Simulation summary

When LaY₄Au₅ (P4/mmm) is calculated with r2SCAN, the E above hull is 47 meV atom⁻¹, the cohesion energy is 4.65 eV atom⁻¹, the Fermi-level density of states is 0.57 per eV per atom, the band-structure Sommerfeld coefficient γ_band is 13.4 mJ/(mol K²), the mass per unit volume is 10.35 g/cm3 and the formation energy with SOC is -0.926 eV atom⁻¹. When VTe₂ (P6₃mc) (external pressure of 2 GPa) is calculated with PBEsol+DMFT, the Sommerfeld coefficient γ is 13.647 mJ/(mol K²).